{"compound": "K3 Mn2 O8", "space_group": "#166", "method": "DFT (r2SCAN)", "remark": "the magnetic order is undecided", "max. atomic moment [Bohr magnetons]": 0.42, "net magnetization [T]": 0.06, "E(lowest non-FM order) − E(FM) [meV per magnetic atom]": 3}
{"compound": "Be2 Cu1 Rh1", "space_group": "#225", "method": "DFT (PBEsol)", "electron-phonon resistivity at 300 K along the direction of highest conductivity [uOhm cm]": 7.25, "ratio of the resistivity along the least conductive direction to that along the most conductive": 1.00, "electron-phonon resistivity at 77 K in the Ziman approximation [uOhm cm]": 0.85, "relative temperature coefficient of the electron-phonon resistivity, d(ln ρ)/dT, at 300 K [% per K]": 0.413, "Drude transport lifetime τtr at T = 300 K [fs]": 12.6, "ħω_p (PBEsol) [eV]": 7.31}